crystal  symmetry  method  result  expt.
Pt2SnS3  P-3m1  r2SCAN  energy above hull 143 meV/atom; cohesive energy 4.34 eV/atom; states at Fermi level 0.46 per eV per atom; unenhanced Sommerfeld coefficient 6.42 mJ/(mol K²); density 8.57 g/cm³; formation energy with spin-orbit coupling -0.415 eV/atom  -
Y-Sc-Zn compound Y₅ScZn₆  Cmmm  r2SCAN  energy above hull 8 meV/atom; cohesive energy 3.17 eV/atom; states at Fermi level 0.88 per eV per atom; unenhanced Sommerfeld coefficient 24.8 mJ/(mol K²); density 5.56 g/cm³  -
Zr-Nb-Rh compound Zr₆NbRh₅  Immm  r2SCAN  energy above hull 41 meV/atom; cohesive energy 6.34 eV/atom; states at Fermi level 0.74 per eV per atom; unenhanced Sommerfeld coefficient 21.0 mJ/(mol K²); density 8.92 g/cm³  -
La3Rh2Ag2Si4  Immm  r2SCAN  energy above hull 22 meV/atom; cohesive energy 5.11 eV/atom; states at Fermi level 0.59 per eV per atom; unenhanced Sommerfeld coefficient 15.2 mJ/(mol K²); density 6.96 g/cm³  -
La5Ni2Ag  I4/mcm  r2SCAN  energy above hull 27 meV/atom; cohesive energy 4.18 eV/atom; states at Fermi level 0.93 per eV per atom; unenhanced Sommerfeld coefficient 17.60 mJ/(mol K²); density 6.94 g/cm³  -
Ti-Rh-Al compound TiRh₆Al₅  Cmmm  r2SCAN  energy above hull 10 meV/atom; cohesive energy 5.73 eV/atom; states at Fermi level 0.40 per eV per atom; unenhanced Sommerfeld coefficient 11.3 mJ/(mol K²); density 8.21 g/cm³  -
Ag-Au compound Ag₄Au₅  I4/mmm  r2SCAN  energy above hull 2 meV/atom; cohesive energy 3.25 eV/atom; states at Fermi level 0.24 per eV per atom; unenhanced Sommerfeld coefficient 5.04 mJ/(mol K²); density 15.02 g/cm³; formation energy with spin-orbit coupling -0.070 eV/atom  -
Cs2NaCdF6  Fm-3m  r2SCAN  energy above hull 4 meV/atom; cohesive energy 3.45 eV/atom; states at Fermi level 0.64 per eV per atom; unenhanced Sommerfeld coefficient 15.0 mJ/(mol K²); density 4.83 g/cm³  -
Ca-Y-Ir-Al compound CaYIr₂Al  Imm2  r2SCAN  energy above hull 0.0 meV/atom; cohesive energy 5.65 eV/atom; states at Fermi level 0.51 per eV per atom; unenhanced Sommerfeld coefficient 5.95 mJ/(mol K²); density 8.89 g/cm³; formation energy with spin-orbit coupling -0.826 eV/atom  -
Sr3GaO  Pm-3m  r2SCAN+rVV10  energy above hull 21 meV/atom; cohesive energy 3.75 eV/atom; states at Fermi level 0.43 per eV per atom; unenhanced Sommerfeld coefficient 5.05 mJ/(mol K²); density 4.37 g/cm³  -
Fe-Ni-Ir compound Fe₆NiIr  Cmmm  r2SCAN  energy above hull 21 meV/atom; cohesive energy 5.07 eV/atom; states at Fermi level 0.51 per eV per atom; unenhanced Sommerfeld coefficient 9.52 mJ/(mol K²); density 9.96 g/cm³; formation energy with spin-orbit coupling -0.095 eV/atom  -
lead sulfide PbS  Pm-3m  r2SCAN  energy above hull 265 meV/atom; cohesive energy 3.29 eV/atom; states at Fermi level 0.18 per eV per atom; unenhanced Sommerfeld coefficient 0.86 mJ/(mol K²); density 8.26 g/cm³; formation energy with spin-orbit coupling -0.288 eV/atom  PbS (Fm-3m): cohesive energy = 574.2 kJ/mol (standard enthalpy of atomisation at 298 K), formation enthalpy = -100.4 kJ/mol (298 K); PbS (rock salt, Fm-3m): density = 7.6 g/cm³ (300 K)
plutonium copper silicide Pu₂CuSi₂  C2/m  r2SCAN  energy above hull 8 meV/atom; cohesive energy 4.51 eV/atom; states at Fermi level 0.69 per eV per atom; unenhanced Sommerfeld coefficient 8.10 mJ/(mol K²); density 10.3 g/cm³; formation energy with spin-orbit coupling -0.567 eV/atom  -
Sc-Pd-Sn compound Sc₂PdSn  P2₁/m  r2SCAN  energy above hull 28 meV/atom; cohesive energy 4.67 eV/atom; states at Fermi level 0.28 per eV per atom; unenhanced Sommerfeld coefficient 2.68 mJ/(mol K²); density 6.24 g/cm³; formation energy with spin-orbit coupling -0.814 eV/atom  -
Sr-Pd-Cu compound SrPdCu  P-6m2  r2SCAN  energy above hull 44 meV/atom; cohesive energy 3.62 eV/atom; states at Fermi level 0.33 per eV per atom; unenhanced Sommerfeld coefficient 2.34 mJ/(mol K²); density 6.30 g/cm³  -
francium sodium cadmium fluoride Fr₃NaCd₂F₉  P-3m1  r2SCAN  energy above hull 5 meV/atom; states at Fermi level 0.24 per eV per atom; unenhanced Sommerfeld coefficient 8.5 mJ/(mol K²); density 6.56 g/cm³; formation energy with spin-orbit coupling -2.579 eV/atom  -
scandium platinum silicide Sc₃Pt₄Si₄  Immm  r2SCAN  energy above hull 21 meV/atom; cohesive energy 6.01 eV/atom; states at Fermi level 0.32 per eV per atom; unenhanced Sommerfeld coefficient 8.2 mJ/(mol K²); density 9.60 g/cm³; formation energy with spin-orbit coupling -1.139 eV/atom  -
Ca₃Pt₉GeB₂  P-3m1  r2SCAN  energy above hull 78 meV/atom; cohesive energy 5.66 eV/atom; states at Fermi level 0.26 per eV per atom; unenhanced Sommerfeld coefficient 9.3 mJ/(mol K²); density 12.78 g/cm³; formation energy with spin-orbit coupling -0.703 eV/atom  -
scandium germanide Sc₃Ge₄  Cmcm  r2SCAN  energy above hull 26 meV/atom; cohesive energy 4.68 eV/atom; states at Fermi level 0.30 per eV per atom; unenhanced Sommerfeld coefficient 4.90 mJ/(mol K²); density 5.32 g/cm³  -
Gd-Zn compound Gd₆Zn₂₃  Fm-3m  r2SCAN  energy above hull 20 meV/atom; cohesive energy 2.33 eV/atom; states at Fermi level 0.37 per eV per atom; unenhanced Sommerfeld coefficient 25.2 mJ/(mol K²); density 8.08 g/cm³  -
Mg-In compound MgIn₂  P2/m  r2SCAN  energy above hull 17 meV/atom; cohesive energy 2.26 eV/atom; states at Fermi level 0.39 per eV per atom; unenhanced Sommerfeld coefficient 2.76 mJ/(mol K²); density 5.91 g/cm³  -
Cu₂GaSe₂S  Cc  r2SCAN  energy above hull 0.0 meV/atom; cohesive energy 3.61 eV/atom; states at Fermi level 0.50 per eV per atom; unenhanced Sommerfeld coefficient 7.08 mJ/(mol K²); density 5.30 g/cm³  -
lanthanum silver gold silicide La₂AgAuSi₂  P-6m2  r2SCAN  energy above hull 4 meV/atom; cohesive energy 4.69 eV/atom; states at Fermi level 0.29 per eV per atom; unenhanced Sommerfeld coefficient 4.14 mJ/(mol K²); density 7.51 g/cm³; formation energy with spin-orbit coupling -0.792 eV/atom  -
RhO(PO4)  C2/c  r2SCAN  energy above hull 91 meV/atom; cohesive energy 4.71 eV/atom; states at Fermi level 0.28 per eV per atom; unenhanced Sommerfeld coefficient 4.69 mJ/(mol K²); density 4.31 g/cm³  -